Calculated properties

Crystal & Symmetry & Case & Theory & Remark & Average volume per atom [Å^3/atom] \\
\hline
PrH$_3$ (praseodymium trihydride) & C2/m & - & r2SCAN & - & 10.4 \\
Hf$_2$Mn$_3$Ir & R-3m & -3% (11-20) biaxial strain & HSEsol & not the ground state; doubtful & 15.7 \\
Cu2Al2SSe3 & C2 & - & r2SCAN & - & 20.7 \\
Mg$_4$Se$_3$O & P-43m & - & LDA & - & 20.9 \\